First-principles data

| Formula | Space group | Method | Result |
|---|---|---|---|
| FeInRh2 | Fm-3m | DFT-r2SCAN | site moments (Rh) 0.58 μB; site moments (Fe) 3.49 μB |
| CaO6PtRa2 | Fm-3m | DFT-r2SCAN | site moments (Pt) 0.60 μB; site moments (O) 0.18 μB |
| Cl4EuY | C2/c | r²SCAN+rVV10 | site moments (Eu) 6.88 μB |
| Li2O4Tc | I-42d | DFT-r2SCAN | site moments (Tc) 0.41 μB; site moments (O) 0.06 μB |
| AgCa6RhSr2 | Fm-3m | DFT-r2SCAN | site moments (Sr) 0.10 μB; site moments (Rh) 0.15 μB |
| C2CuInTi4 | P-6m2 | DFT-r2SCAN | site moments (Cu) 0.07 μB |
| CrSe4Te | P2/m | r²SCAN+rVV10 | site moments (Cr) 2.73 μB |
| Ca2Ge4Ni3Pt | P-4m2 | DFT-r2SCAN | site moments (Pt) 0.10 μB |
| Rb2VIBr5 | Imm2 | r²SCAN+U+rVV10 | site moments (V) 1.11 μB; site moments (I) -0.04 μB |
| CuEu2N2 | I4/mmm | DFT-r2SCAN | site moments (Eu) 6.35 μB; site moments (Cu) -0.07 μB; site moments (N) -0.19 μB |
| Na4CuO3 | Cc | DFT-r2SCAN | site moments (Cu) 0.57 μB |
| Hf2Sc6Y | P-6m2 | DFT-r2SCAN | site moments (Y) -0.31 μB |
| Ba4Ir2O9 | P-3m1 | DFT-r2SCAN | site moments (Ir) 0.80 μB |
| MnNi12Cu3 | P4/mmm | DFT-r2SCAN | site moments (Mn) 3.50 μB |
| CaLa2O6Ru | P2_1/c | DFT-r2SCAN | site moments (Ru) 1.17 μB |
| YNp5P6 | C2/m | DFT-r2SCAN | site moments (Y) 0.03 μB |